DFT results

Within r²SCAN, Co7 Y2 (R-3m, rhombohedral) is found to have a mean Bader charge (Y) of 1.58 e and a mean Bader charge (Co) of -0.45 e.
Cr1 Hf2 N2 Zr1 (Amm2, orthorhombic) was studied in PBEsol+DMFT, where its largest lasting moment of a d shell in the paramagnet equals 1.638 μB, its largest instantaneous moment of a d shell equals 2.590 μB and its mass enhancement of the quasiparticles equals 2.638.
Within r2SCAN+rVV10, ZnSe(110) (F-43m) covered by TmAu(110) (Pm-3m) (remark: this method failed a lab check: work of separation) is found to have a work of separation of 1.39 J/m².
Within r²SCAN, Co3 Cu1 Sc2 (R-3m, rhombohedral) is found to have an interband ε2 (0.5 eV) of 41, an interband ε2 (0.75 eV) of 39, an interband ε2 (1 eV) of 49, an interband ε2 (1.25 eV) of 37, an interband ε2 (1.5 eV) of 31 and an interband ε2 (2 eV) of 22.